Calculated properties

1. Tl3Y2ScS6 (C2/m): r2SCAN+rVV10 energy spacing of the two uppermost valence bands 1.03 eV
2. La4Pt5Au2 (P2/m): r²SCAN bulk modulus K 93 GPa
3. Li5FeF8 (Cmmm): r2SCAN+U formation energy from the elements -2.99 eV per atom
4. Sr2PdCuAl4 (Amm2): r²SCAN Drude plasma energy ħΩ_p 4.22 eV, √⟨v_F²⟩ 5.95 ×10⁵ m/s, ρ0λ product 17.5 ×10⁻¹⁶ Ω m², minimum unscreened plasma frequency 3.63 eV, maximum plasma energy ħω_p 4.65 eV, resistivity × MFP along the best axis 15.3 ×10⁻¹⁶ Ω m²